Simulation summary

Task: estimate the PBEsol result for cubic Ta (space group #229).
Answer: cell volume 35.33 Å³ and number of atoms in the cell 2

Task: estimate the HISS+SOC result for monoclinic LaN₂ (space group #15).
Answer: cell volume (12 atoms) 177.0 Å³

Q: What does PBEsol give for orthorhombic ZrIrSi₂ (space group #26)?
A: The cell volume is 126.4 Å³ and the number of atoms in the cell is 8.

Q: What does PET-OMat-S (machine-learned potential) give for orthorhombic LuSc₂InN₄ (space group #47)?
A: The cell volume (8 atoms) is 99.24 Å³ and the volume per atom is 12.40 Å³.

Q: What does PBEsol give for tetragonal Sr₂TiRuO₆ (space group #123)?
A: The cell volume is 117.9 Å³, the number of atoms in the cell is 10 and the volume per atom is 11.79 Å³.

Task: estimate the PET-OMat-S (machine-learned potential) result for Rb3ReH6 (space group Fm-3m).
Answer: cell volume (40 atoms) 722.9 Å³

Q: What does PBEsol give for tetragonal GaN (space group #136)?
A: The cell volume is 95.15 Å³, the number of atoms in the cell is 8 and the volume per atom is 11.89 Å³.

Q: What does r2SCAN+U+rVV10 give for monoclinic Mn(NH₂SO₃)₂·4H₂O (space group #14)?
A: The cell volume is 476.8 Å³ and the number of atoms in the cell is 54.

Q: What does PET-OMAD-S (machine-learned potential) give for orthorhombic ordered Sc₀.₅Ga₀.₅N (space group #74)?
A: The cell volume is 331.6 Å³ and the number of atoms in the cell is 32.

Q: What does r2SCAN+rVV10 give for HS (space group P41212)?
A: The cell volume is 251.6 Å³, the number of formula units Z is 8 and the volume per atom is 15.73 Å³.

Q: What does r2SCAN give for orthorhombic RuIn₂ (space group #70)?
A: The cell volume (Z = 8) is 439.1 Å³.

Task: estimate the PBEsol result for rhombohedral CdHgSe₂ (space group #160).
Answer: cell volume (hexagonal axes) 687.2 Å³ and number of formula units Z 6

Task: estimate the r2SCAN result for YLuSi2O7 (space group C2/m).
Answer: cell volume (44 atoms) 564.0 Å³

Task: estimate the r2SCAN+D3(BJ)-ATM result for 2H-WSe₂.
Answer: cell volume 124.9 Å³ and number of atoms in the cell 6

Q: What does r2SCAN give for tetragonal V₂NiB₂ (space group #127)?
A: The cell volume (10 atoms) is 92.60 Å³.

Q: What does LDA give for orthorhombic AlGaPAs (space group #24)?
A: The cell volume is 336.5 Å³ and the number of formula units Z is 4.